First-principles data

Task: estimate the DFT-r2SCAN result for MoCuO<sub>4</sub>-III [P-1] (temperature: 600 K).
Answer: κ<sub>lat</sub> 3.2 W m-1 K-1, κ<sub>L</sub> (isotopically pure) 3.2 W m-1 K-1, lattice contribution to the thermal conductivity with 100 nm grains 2.7 W m-1 K-1, lattice thermal diffusivity 0.93 mm²/s, constant-volume volumetric heat capacity ρc_v 3.41 MJ/(m³ K) and specific-heat-weighted anharmonic phonon linewidth in percent of frequency 4.8